Sc-Ir-Al compound Sc2Ir3Al9 (C2/c); r2SCAN, harmonic; lowest optical phonon frequency ω_opt(Γ) in r2SCAN (< 0 if imaginary) 80 cm-1; largest vibrational wavenumber at the Brillouin-zone centre (r2SCAN, LO shift omitted) 426 cm-1; ω_min at cell-doubling q-points (r2SCAN, negative if imaginary) 57 cm-1; r2SCAN imaginary soft-mode frequency (most negative value, 0 if none) 0 cm-1; ω_max (r2SCAN) 433 cm-1; mean phonon wavenumber at the r²SCAN level 246 cm-1